1. Ag2PbSe3 (space group Cc, No. 9): r2SCAN+rVV10 cell volume V 2651 Å³, number of atoms in the cell 96
2. PbGa (space group Pm-3m, No. 221): PET-MAD-S 1.6 (machine-learned potential) unit cell volume 50.88 Å³, number of atoms in the cell 2
3. ordered PbHf0.5Ti0.5O3 (space group Pmm2, No. 25): GGA-PBEsol unit-cell volume (10 atoms) 133.9 Å³
4. MnCu14Si (space group Amm2, No. 38): r²SCAN unit cell volume (Z = 2) 373.4 Å³, volume per atom 11.67 Å³
5. CdHgS2 (space group P3m1, No. 156): Stillinger-Weber (force field) cell volume 99.94 Å³, number of formula units Z 1
6. SrS2O7 (space group P-1, No. 2): r²SCAN cell volume V (20 atoms) 377.6 Å³
7. Na3Ag3Sb2 (space group R-3m): rev-vdW-DF2 cell volume (hexagonal axes) 627.4 Å³, number of formula units Z 3, volume per atom 26.14 Å³
8. LiMgAlSe3 (space group Cm, No. 8): r²SCAN unit cell volume 289.7 Å³, number of formula units Z 2
9. Li2Mg3F8 (space group C2/m, No. 12): r²SCAN unit cell volume 280.8 Å³, number of formula units Z 2, volume per atom 10.80 Å³
10. ordered Zr0.5Ti0.5Se0.5S1.5 (space group Amm2, No. 38): GFN1-xTB (tight binding) (remark: doubtful: it relaxed to a cell whose proportions differ from the given one's by over 8%) unit-cell volume (12 atoms) 251.6 Å³, volume per atom 20.97 Å³
11. α-V2C: revPBE+D3 unit cell volume 124.8 Å³, number of formula units Z 4
12. AgCo2GaTe4 (space group I-42m): GGA-PBEsol (remark: not the ground state; doubtful) volume of the unit cell 406.5 Å³, number of formula units Z 2, volume per atom 25.41 Å³
13. PdAu3Bi2 (space group R-3m): GGA-PBE unit cell volume (hexagonal axes) 387.2 Å³, number of atoms in the cell 18, volume per atom 21.51 Å³
14. rocksalt PbSe (space group Fm-3m, No. 225): PET-OMAD-S (machine-learned potential) unit cell volume 227.5 Å³, number of atoms in the cell 8
15. Sr5Sb4O15 (space group P-3m1, No. 164): GGA-PBEsol volume of the unit cell (24 atoms) 319.5 Å³
16. YRh2Zn4 (space group P42/mnm, No. 136): r²SCAN volume of the conventional unit cell 226.7 Å³, number of atoms in the cell 14
17. PbGe (space group F-43m, No. 216): TPSS unit cell volume 264.9 Å³, number of formula units Z 4
18. La2PtAl3 (space group P63/mmc, No. 194): r²SCAN volume of the conventional unit cell 255.7 Å³, number of atoms in the cell 12
19. NbWCN (space group Pmm2, No. 25): SevenNet-l3i5 (machine-learned potential) unit cell volume 43.22 Å³, number of formula units Z 1
20. ZrSi5N8 (space group F-43m, No. 216): GFN1-xTB (tight binding) volume of the unit cell (Z = 4) 539.7 Å³, volume per atom 9.638 Å³
21. TaIrGe (space group P-62m, No. 189): GGA-PBEsol volume of the conventional unit cell (9 atoms) 138.1 Å³
22. Al2Te5 (space group C2/m, No. 12): r2SCAN+rVV10 unit cell volume (14 atoms) 454.9 Å³
23. SrTiNi2P2 (space group R3m, No. 160): GGA-PBEsol conventional cell volume (hexagonal axes) 301.5 Å³, number of formula units Z 3, volume per atom 16.75 Å³
24. ordered Cd0.5Zn0.5S0.5Se0.5 (space group R3m, No. 160): GGA-PBE unit-cell volume (hexagonal axes, 12 atoms) 295.6 Å³, volume per atom 24.64 Å³
25. ScFeCo2 (space group R-3m, No. 166): r²SCAN conventional cell volume (hexagonal axes) 488.2 Å³, number of formula units Z 9
26. beta-Si3N4: HSE volume of the unit cell 145.2 Å³, number of formula units Z 2, volume per atom 10.37 Å³
27. Heusler MgNi2In: GGA-PBEsol unit cell volume 226.6 Å³, number of atoms in the cell 16
28. Sr2UMgO6 (space group Fm-3m, No. 225): LDA+U volume of the conventional unit cell (40 atoms) 534.2 Å³
29. CuGa3O6 (space group P-31m, No. 162): r²SCAN unit cell volume (Z = 1) 102.3 Å³
30. La2ZrSeS4 (space group Pbam, No. 55): r2SCAN+rVV10 unit cell volume 374.1 Å³, number of formula units Z 2, volume per atom 23.38 Å³
31. Ti2NbGa (space group Cmcm, No. 63): r²SCAN unit-cell volume 261.9 Å³, number of formula units Z 4
32. Nd3In4Ge (space group I4/mcm, No. 140): r²SCAN unit-cell volume (Z = 4) 857.9 Å³